At the r2SCAN meta-GGA level, K₃PtH₅ in #127 shows an in-plane (ab) hole effective mass of 2.1 m_e and a hole effective mass along c of 2.3 m_e.
According to r2SCAN meta-GGA, the (112̄4) ordered Ta₀.₅Nb₀.₅N surface in #174 has a surface energy per unit area of 2.65 J m⁻².
According to r2SCAN+U, RbBiCoF₆ in #143 has a total magnetic moment per atom of 0.33 Bohr magnetons per atom.
At the DFT (PBEsol) level, HgBr₃ in #5 shows a hole effective mass (harmonic mean over directions) of 1.792 m_e.
At the SevenNet-0 (machine-learned potential) level, RuPt₂AgCu₄ in #166 shows a c44 of 34.93 GPa, a Poisson's ratio (Hill) of 0.399, an isotropic aggregate V_P of 4.057 km s⁻¹, a v_t (polycrystal) of 1.662 km s⁻¹ and a Debye temperature derived from elastic moduli of 234.1 K.
At the HSE06 hybrid DFT level, the point defect F(Se) in Y₂TeSe₂ in #71 shows a donor level (+1/0) above E_v of 2.11 eV and a donor level (+1/0) below E_c of 0.03 eV.
According to DFT-LDA, CsZnTlF₄ in #107 (remark: without LO-TO splitting) has a highest phonon wavenumber at q = 0 (without LO–TO splitting) of 408 cm^-1.
According to r2SCAN meta-GGA, AgCuIn₂Sn₂S₈ in #44 has a total magnetic moment per atom of 0.00 Bohr magnetons per atom.
According to r2SCAN meta-GGA, LiMgAlF₆ in #150 (at 300 K) has a lattice thermal conductivity κ_L of an individual 100 nm crystallite along the a axis of 4.4 W/(m K), a grain-interior phonon thermal conductivity parallel to b at 100 nm grain size of 4.4 W/(m K) and an intragrain lattice thermal conductivity along c for a grain size of 100 nm of 4.6 W/(m K).
At the r2SCAN meta-GGA level, AgAlSiS₄ in #82 shows a CBM effective mass of 0.36 m_e.
At the r2SCAN+rVV10 level, TiBiH in #129 shows an E_f of -0.38 eV per atom.
According to r2SCAN meta-GGA, RuW₂Se₄ in #2 has a stiffness coefficient c11 of 141 GPa, a stiffness coefficient c12 of 12.8 GPa, a stiffness coefficient c13 of 4.3 GPa, a stiffness coefficient c22 of 138 GPa, a stiffness coefficient c23 of 7.5 GPa and a stiffness coefficient c33 of 126 GPa.